DFT results

a-Ge–Sb–Te–Se (22 at.% Ge, 25 at.% Sb, 20.7 at.% Te and 32.3 at.% Se) by DFT-HSE06 (remark: a learned potential made the glass) -> calculated electronic band gap ignoring tail states 1.430 eV
a-Si–As–Te (8 at.% Si, 16 at.% As and 76 at.% Te) by DFT-HSE06 (remark: a learned potential made the glass) -> calculated electronic band gap ignoring tail states 1.353 eV
a-Ge–As–Se (21 at.% Ge, 13 at.% As and 66 at.% Se) by DFT-HSE06 (remark: a learned potential made the glass) -> calculated electronic band gap ignoring tail states 2.420 eV